Sc2InN2 (P-3m1, no. 164) | r²SCAN | magnetization M: 0.00 μ_B/atom